Within HSE06+SOC, the Ga0.5625In0.4375P/Al0.875Ga0.125As0.8125P0.1875 heterojunction, coherently strained to (001)-oriented Ga0.5625In0.4375P is found to have a conduction band step from Ga0.5625In0.4375P to Al0.875Ga0.125As0.8125P0.1875 of -0.108 eV, a valence band step from Al0.875Ga0.125As0.8125P0.1875 to Ga0.5625In0.4375P of 0.093 eV, a calculated band gap of Ga0.5625In0.4375P of 1.994 eV and a calculated band gap of Al0.875Ga0.125As0.8125P0.1875 of 1.979 eV.

Within r2SCAN with HSE06 band edges, a niobium vacancy defect in Li3NbO4 (P2/c) (remark: further charges may be stable) is found to have a (0/-1) level relative to the valence band maximum of 1.95 eV, a (0/-1) level's depth below the conduction band minimum of 3.53 eV, a (-1/-2) level relative to the valence band maximum of 2.38 eV, a (-1/-2) level's depth below the conduction band minimum of 3.10 eV, a (-2/-4) level relative to the valence band maximum of 3.12 eV and a (-2/-4) level's depth below the conduction band minimum of 2.35 eV.

CdK2O2 (Pbcn) was studied in DFT-r2SCAN, where its phonon thermal conductivity κ_ph in the direction where it is highest, from the Boltzmann equation with r2SCAN at 300 K equals 2.40 W/m·K.

F6K2Tc (P-3m1) was studied in DFT-r2SCAN, where its paramagnetic Curie–Weiss temperature equals -7.5 K.

Within DFT-PBEsol, AcF6Ga (R-3m) is found to have a C33 of 224.0 GPa, a C44 of 32.28 GPa, a Hill-averaged Poisson ratio of 0.331, a longitudinal wave velocity of the polycrystalline aggregate of 4.928 km/s, a transverse acoustic velocity v_T in polycrystalline form of 2.478 km/s and a Debye temperature from elastic wave velocities of 355.0 K.

Within DFT-PBEsol, Cl6Cu2GePb (R-3) is found to have a transverse acoustic velocity v_T in polycrystalline form of 1.423 km/s and a Debye temperature from elastic wave velocities of 164.1 K.

Within HSE06+D3, C2H3AgClN (P2_1/m) (under 4.5 GPa) is found to have a calculated lowest direct band-gap energy E_dir of 4.248 eV.

Within the study of adsorption in HSE06 (starting from r2SCAN's structures), a (10-10)-oriented surface of GaN2Ti3 (P6_3/mmc) is found to have an adsorption energy E_ads of H at the HSE06 level of -0.524 eV.